Simulation summary

| Crystal | Symmetry | System | Method | Result |
|---|---|---|---|---|
| BiCuOSe | P4/nmm, no. 129 | Bi 4f core electrons, reference: bismuth, in space group 166 | r²SCAN | binding energy from the valence band top 158.68 eV; binding energy shift 1.68 eV; initial state part of the shift 1.12 eV; screening part of the shift 0.56 eV |
| LiNbO3-type MgTiO3 | R3c, no. 161 | Mg 2p3/2 core electrons | HSE06 | binding energy from the valence band top 46.35 eV |
| beta-Y2Si2O7 | C2/m | Y 3d5/2 core level | HSE06 | binding energy from the valence band top 153.53 eV |
| Sr3P2F | C2/c | Sr 3d5/2 core level | HSE06 | binding energy from the valence band top 131.74 eV |